Simulation summary

La4CS3 (space group P2/c) by r2SCAN meta-GGA => cell volume per atom 24.7 Å3/atom
LiPt3 (space group #221) by OFR2 => cell volume per atom 14.1 Å3/atom
LiGaSeS (space group #24) by vdW-DF3-opt2 => cell volume per atom 21.5 Å3/atom
NbNiTeSe (space group #53) by r2SCAN+rVV10 => cell volume per atom 21.0 Å3/atom